We ran PBEsol on ScHfIrCu (space group F-43m) and found that its density of states within about 0.2 eV of the Fermi energy is 0.686 states/eV per atom, its ⟨v_F⟩ is 4.009 10⁵ m/s, its Hill shear modulus is 51.42 GPa, its VRH-averaged elastic modulus E is 139.4 GPa, its elastic stiffness c11 is 203.9 GPa and its elastic stiffness c12 is 138.6 GPa.
We ran r2SCAN on AgTiZr₂ (space group P4/mmm, No. 123) and found that its worst-axis ρ_0λ is 28.2 ×10⁻¹⁶ Ω m².
When platinum (Pt) is calculated with r2SCAN, the G_iso is 50.3 GPa, the polycrystalline elastic modulus E is 142 GPa, the ν_iso is 0.413, the elastic stiffness c11 is 331 GPa, the elastic stiffness c12 is 243 GPa and the elastic stiffness c13 is 243 GPa. Experiment gives it a shear modulus of 61 GPa (polycrystal, 291 K, pure, cast), a Young's modulus of 168 GPa (isotropic), a Poisson's ratio of 0.39 (fcc, 293 K), a C11 of 346.7 GPa (fcc, 298 K) and a C12 of 250.7 GPa (cubic, single crystal).
We ran r2SCAN on Al₄SnInNi₈Y₂ (space group C2/m, No. 12) and found that its atomic volume is 16 Å³/atom.
When AlCuTeSe (space group I2₁2₁2₁, No. 24) is calculated with r²SCAN shifted to the HSE06 gap, the calculated excess of the optical onset over the energy gap is 0.08 eV, the direct optical absorption onset E_onset at 10 μm⁻¹ is 3.07 eV, the direct contribution to the absorption coefficient at 589 nm is 2.2 per μm and the ideal solar cell efficiency for a 0.5 μm thick absorber with direct absorption only is 22.7 %.
When Sr₄Sb₂O₉ (space group P2₁/c, No. 14) is calculated with r2SCAN, the CBM effective mass is 0.70 m₀.
We ran r²SCAN+rVV10 on NbTaIrO₇ (space group P2₁/c, No. 14) and found that its ΔE_f is -2.4 eV per atom.
When the (32-1) surface of Hf2ZrTi2Os5Ir5Al5 (space group C2) is calculated with r2SCAN (remark: may be polar), the specific surface energy is 2.7 J/m^2.
We ran PBEsol on Al₄In₂N₃As₃ (space group P3m1, No. 156) (at the lattice parameters of Ga₂Al₄N₃As₃) and found that its wavenumber of the lowest-lying optical phonon at the Brillouin zone centre (negative if imaginary) is -38.62 cm⁻¹.
We ran r2SCAN on η-Ni₆W₆C and found that its average Bader volume per W atom is 14.3 Å3, its average Bader volume per Ni atom is 10.6 Å3 and its average Bader volume per C atom is 9.8 Å3.
When TaKBr₆ (space group F4̄3m, No. 216) is calculated with r²SCAN+rVV10, the atomic volume is 35 Å³/atom.
We ran RPBE on a (111)-oriented surface of Pd₂Se (space group Pnma, No. 62) and found that its RPBE adsorption energy of H is -0.06 eV.
When Ni₇TaAs₂ (space group I4/mmm, No. 139) is calculated with r2SCAN, the bandwidth of hyperbolic dispersion is 0.00 eV and the mean interband ε″ (800–2500 nm) is 49.
When Rh₂HfY (space group P4/mmm, No. 123) is calculated with r2SCAN, the D(E_F) is 0.65 per eV per atom.
When Ca4Rh2CuZn (space group P-6m2) is calculated with r²SCAN+rVV10, the CIE L* is 76, the CIE a* is 1, the colour coordinate b* is 0.00 and the metric chroma C*_ab is 1.
We ran r2SCAN on CoFe₃Si₄ (space group R3, No. 146) and found that its G is 121 GPa, its E is 308 GPa, its Poisson ratio is 0.27, its calculated density is 6.52 g/cc, its incompressibility K is 224 GPa and its Ranganathan–Ostoja-Starzewski anisotropy index is 0.30.